DFT results

PaNaK$_{2}$Br$_{8}$ (space group P2/m, #10) was studied in r2SCAN+rVV10 shifted to the HSE06 gap, where its n(0) equals 1.76, its high-frequency dielectric constant ε$_{∞}$ equals 3.10, its refractive index at a wavelength of 589 nm equals 1.84, its static electronic birefringence equals 0.032, its birefringence at a wavelength of 589 nm equals 0.066 and its absorption threshold for vertical transitions at α = 1 μm⁻¹ equals 2.51 eV.
Ba$_{2}$PuO$_{6}$H (space group P1, #1) was studied in r2SCAN shifted to the HSE06 gap, where its n(0) equals 2.00, its high-frequency dielectric constant ε$_{∞}$ equals 4.02, its refractive index at a wavelength of 589 nm equals 2.08, its static electronic birefringence equals 0.108, its birefringence at a wavelength of 589 nm equals 0.091 and its Abbe number V$_{d}$ equals 15.
CuC$_{3}$N$_{2}$H$_{4}$Cl$_{3}$ (space group P$\bar{1}$, #2) was studied in r2SCAN+rVV10 shifted to the HSE06 gap, where its n(0) equals 1.87, its high-frequency dielectric constant ε$_{∞}$ equals 3.49, its refractive index at a wavelength of 589 nm equals 1.95, its static electronic birefringence equals 0.415, its birefringence at a wavelength of 589 nm equals 0.517 and its Abbe number V$_{d}$ equals 9.2.
Ce$_{2}$P$_{3}$N$_{7}$ (space group C2/c, #15) was studied in r2SCAN shifted to the HSE06 gap, where its n(0) equals 2.14, its high-frequency dielectric constant ε$_{∞}$ equals 4.59, its refractive index at a wavelength of 589 nm equals 2.19, its static electronic birefringence equals 0.113, its birefringence at a wavelength of 589 nm equals 0.139 and its Abbe number V$_{d}$ equals 26.